CFe₉Ga₄La (I4/mcm) | PBE | cell volume: 811.8 Å³ | number of atoms in the cell: 60
Zr2Rh4AlPb (R-3m) | PET-OMAD-S (machine-learned potential) | unit cell volume (hexagonal axes): 394.9 Å³ | number of formula units Z: 3
Ru3Sn7 (Im-3m) | r2SCAN | cell volume V (40 atoms): 829.6 Å³
Al₃BiIn₂Sb₄ (R3m) | HSE06+D3 | volume of the unit cell (hexagonal axes): 920.7 Å³ | number of atoms in the cell: 30
Al₂BaO₆Sn (R3̄) | r2SCAN | conventional cell volume (hexagonal axes, 30 atoms): 427.2 Å³
CaFe₄Sb₁₂ skutterudite | PBE | volume of the unit cell: 777.6 Å³ | number of atoms in the cell: 34
BIn₂Sb₃ (P3m1) | HSE12 | unit cell volume: 347.9 Å³ | number of atoms in the cell: 12
HNiS₂ (Pmn2₁) | rev-vdW-DF2 | unit cell volume (Z = 2): 115.3 Å³ | volume per atom: 14.41 Å³
Al₂ScZn (F4̄3m) | PET-OMat-S (machine-learned potential) | volume of the conventional unit cell (Z = 4): 279.1 Å³ | volume per atom: 17.45 Å³
Na₅RbS₆ (Amm2) | LDA | volume of the conventional unit cell: 542.8 Å³ | number of atoms in the cell: 24
cubic PTO (Pm3̄m) | PET-OMat-S (machine-learned potential) | volume of the conventional unit cell (Z = 1): 62.61 Å³
Au₂Mg₃P₄Zn₂ (P3̄m1) | r2SCAN | unit-cell volume (Z = 1): 199.1 Å³
WMoN2 (Imm2) | PBE | cell volume V: 247.1 Å³ | number of formula units Z: 6
cesium thallium trichloride (Pm3̄m) | PBEsol | unit cell volume (Z = 1): 161.8 Å³
C₂Hf₃N (I4/mmm) | optB86b-vdW | volume of the unit cell: 145.5 Å³ | number of formula units Z: 2
CeB6 (Pm-3m) | r2SCAN | cell volume (Z = 1): 70.28 Å³
ZrSn (P4/mmm) | r2SCAN | unit cell volume (2 atoms): 44.60 Å³
Li₁₂NiPt (P2/m) | PBEsol | volume of the unit cell (14 atoms): 218.3 Å³
In₃P₂Sb (I4̄m2) | PET-OMAD-S+D3(BJ) (machine-learned potential) | volume of the unit cell (Z = 2): 328.1 Å³
FK₂O₅V (Pnma) | r2SCAN | cell volume (Z = 4): 563.0 Å³
CGe₂Sn₃ (P3m1) | PET-OMat-S (machine-learned potential) | unit-cell volume (6 atoms): 151.9 Å³
niobium mononitride (Pm3̄m) | r2SCAN | unit-cell volume: 76.39 Å³ | number of atoms in the cell: 6
TaW3 (Cmcm) | r2SCAN | cell volume V (Z = 4): 261.2 Å³ | volume per atom: 16.32 Å³
K₅Te₃ (I4/m) | r2SCAN+rVV10 | unit cell volume (Z = 4): 1184 Å³